{"formula": "rhombohedral CoNi3 intermetallic", "sg": "R-3m, rhombohedral", "case": "biaxially strained by +2.4% in the (0001) plane", "xc": "r2SCAN", "wavenumber of the lowest-lying optical phonon at the Brillouin zone centre (negative if imaginary) [cm^-1]": 104.5}
{"formula": "amorphous ZnSnO3", "case": "interstitial Cl", "xc": "HSE06", "remark": "this method missed its lab check; a learned potential made the glass; often inside a band", "σ[ε_vert(0→-1) − E_VBM] over sites [eV]": 0.19}
{"formula": "tetragonal AlPt13Pd2 intermetallic", "sg": "P4/mmm, tetragonal", "case": "dopants on mutually distant sites", "xc": "MACE-MPA-0 (machine-learned potential)", "E(pair) − E(isolated defects) [eV]": -0.043}
{"formula": "orthorhombic Ca2AgZn intermetallic", "sg": "Amm2, orthorhombic", "xc": "r2SCAN", "second-order elastic constant C11 [GPa]": 60.4, "second-order elastic constant C12 [GPa]": 31.5, "second-order elastic constant C13 [GPa]": 28.9, "second-order elastic constant C22 [GPa]": 42.8, "second-order elastic constant C23 [GPa]": 27.3, "second-order elastic constant C33 [GPa]": 54.5}
{"formula": "Cs3RbNa2As2", "sg": "P3m1", "case": "on the lattice of Cs3RbNa2P2", "xc": "r2SCAN", "wavenumber of the lowest-lying optical phonon at the Brillouin zone centre (negative if imaginary) [cm^-1]": 36.33}
{"formula": "monoclinic BaSb2P", "sg": "C2/m, monoclinic", "xc": "r2SCAN+rVV10", "bulk modulus B [GPa]": 37}
{"formula": "LaRu2SiAs", "sg": "I4mm", "xc": "PBEsol+DMFT", "largest long-lived d-shell local moment in the paramagnetic state [μ_B]": 0.000, "highest instantaneous on-site magnetic moment of the d electrons [μ_B]": 1.448, "quasiparticle mass enhancement factor m*/mb": 1.076}
{"formula": "monoclinic ordered Hf0.5Ti0.5S3", "sg": "Pm, monoclinic", "xc": "r2SCAN+rVV10 and r2SCAN", "second-order elastic constant C46 [GPa]": 1.0}
{"formula": "orthorhombic magnesium chromium boride MgCrB4", "sg": "Pbam, orthorhombic", "xc": "r2SCAN", "second-order elastic constant C44 [GPa]": 131, "second-order elastic constant C55 [GPa]": 121, "second-order elastic constant C66 [GPa]": 205}
{"formula": "orthorhombic thorium vanadium oxide ThVO3", "sg": "Pnma, orthorhombic", "xc": "r2SCAN+U", "bulk modulus B [GPa]": 174}
{"formula": "trigonal lead cadmium tin sulfide PbCdSnS3", "sg": "P3m1, trigonal", "case": "biaxially strained by -0.75% in the (0001) plane", "xc": "HISS", "wavenumber of the lowest-lying optical phonon at the Brillouin zone centre (negative if imaginary) [cm^-1]": 20.78}
{"formula": "a-ZrO2", "case": "Sb_Zr", "xc": "HSE06", "remark": "this method missed its lab check; a learned potential made the glass; only 3 of 6 sites gave a value", "σ[ε_vert(+1→0) − E_VBM] over sites [eV]": 0.10}